Simulation summary

According to GGA-PBEsol, K$_{2}$Ag$_{4}$BiAs (space group #25) has an incompressibility of 22 GPa.
According to r2SCAN meta-GGA, K$_{3}$InV$_{2}$O$_{8}$ (space group #164) has a potassium 3p occupation number per atom of 6.0, a band center ε_3p − E$_{VBM}$ of occupied K states of -11.26 eV, an indium 5s occupation number per atom of 0.5, a band center ε_5s − E$_{VBM}$ of occupied In states of -5.21 eV, an indium 5p occupation number per atom of 0.7 and a band center ε_5p − E$_{VBM}$ of occupied In states of -3.52 eV.
According to r2SCAN meta-GGA, Cr$_{2}$ZrO$_{8}$ (space group #31) has a K/μ of 1.80, a longitudinal wave velocity of 4.18 km/s, a sound velocity v$_{T}$ (shear mode) of 2.36 km/s, a mean sound velocity v$_{m}$ of 2.63 km/s, a Θ$_{D}$ of 302 K and a minimum phonon thermal conductivity of 0.74 W/m-K.
According to HSE06 hybrid DFT, S vacancy in YGaS3 (space group Ama2) (site 4b at 0.25 0.07 0.71) has a (0/2+) CTL above the VBM of 1.89 eV, a (0/2+) CTL below the CBM of 0.96 eV, a (−/0) CTL above the VBM of 2.34 eV, a (−/0) CTL below the CBM of 0.51 eV, a (2−/−) CTL above the VBM of 2.40 eV and a (2−/−) CTL below the CBM of 0.44 eV.
According to r2SCAN+U, CaTi$_{2}$O$_{4}$ (space group #62) has a largest on-site spin moment (sphere-integrated) of 0.66 μ_B and an energy of the most stable non-altermagnetic spin configuration with respect to the most stable altermagnetic one of -37 meV per magnetic atom.
At the r2SCAN meta-GGA level, MgGaF5 (space group C2221) shows an rms displacement of F along the a axis at 298 K of 0.096 Å, a root-mean-square displacement of fluorine atoms along b at 298 K of 0.092 Å and an rms thermal displacement of F atoms parallel to c at 298 K of 0.096 Å.
At the GGA-PBEsol level, Al$_{5}$P$_{3}$As$_{2}$ (space group #160) shows a computed band gap E$_{g}$ of 1.24 eV.
According to GAM, Pd$_{4}$AgGa (space group #65) has an atomic volume of 16.1 A^3/atom.
At the r2SCAN+rVV10 level, the (001) surface of C14H10Li2O6 (space group P21/c) (ending in H over H, H and O, from the bulk band edges) shows a surface ionization potential of 4.69 eV.
At the r2SCAN+rVV10 level, C$_{16}$H$_{28}$N$_{6}$O$_{18}$P$_{4}$Zn$_{2}$ (space group #2) shows a rate of change of the band gap with pressure of -17.9 meV/GPa, a computed band gap volume deformation potential of 0.47 eV, a computed volume deformation potential of the minimum direct band gap of 0.45 eV and an inverse volume compressibility of 26.2 GPa.
At the r2SCAN meta-GGA level, Y$_{2}$FeCo$_{2}$ (space group #71) shows a g(E$_{F}$) of 0.65 per eV per atom.
At the r2SCAN+U level, BaCoO$_{2}$ (space group #152) (calculated at 300 K) shows a phonon frequency at which cumulative κ$_{lat}$ reaches 50% of the total of 40 cm-1 and a phonon frequency at which cumulative κ$_{lat}$ reaches 90% of the total of 97 cm-1.